DFT results

| Crystal | Space group | Case | Theory | Remark | Result |
|---|---|---|---|---|---|
| KMnVF$_{6}$ | P312 | -3% biaxial strain parallel to (0001), zero out-of-plane strain | CHGNet 0.3.0 (machine-learned potential) | - | energy difference ΔE with respect to the unstrained lattice 7.541 meV/atom; mean in-plane normal stress in the tension-positive convention -2.645 GPa |
| amorphous Si44Ta32Zr24 oxide | - | - | r2SCAN+rVV10 | a learned potential made the glass | mass density 4.69 g cm⁻³ |
| MgAl2Se4 | R-3m | interstitial Al | r2SCAN+rVV10 with HSE06 band edges | further charges may be stable | unpaired-spin count for q = +3 0.00; unpaired-spin count for q = +2 1; unpaired-spin count for q = +1 0.00 |
| HfPtSSe3 | P3m1 | - | r2SCAN+D3(BJ) | - | lowest optical-branch frequency at the BZ center (negative for an imaginary mode) 22.73 cm^-1 |
| C$_{2}$Cl$_{4}$N$_{3}$P | Cmcm | uniaxial strain ∥ [001]: -3% | r2SCAN+D3(BJ) | - | harmonic mean of the directional hole effective masses 1.877 m₀; energy difference ΔE with respect to the unstrained lattice 2.054 meV/atom; tension-positive uniaxial stress -1.288 GPa |
| BaN$_{6}$ | Fddd | fixed CaN$_{6}$ cell | HSE06 | - | calculated energy band gap 5.0 eV |
| CrP$_{3}$O$_{9}$ | P$\bar{6}$c2 | - | r2SCAN+U | - | principal EFG component V$_{zz}$ at the Cr site 0.083 ×10²¹ V/m²; asymmetry parameter of the electric field gradient at Cr 0.03; Cr quadrupolar coupling magnitude 0.301 MHz; highest-frequency Cr NQR line 0.150 MHz; principal EFG component V$_{zz}$ at the P site 6.76 ×10²¹ V/m²; asymmetry parameter of the electric field gradient at P 0.91 |
| Nb$_{4}$W$_{2}$CoNi | R$\bar{3}$m | biaxially strained by -1% in the (0001) plane | LDA | - | net magnetic moment μ 0.1 μ_B/atom |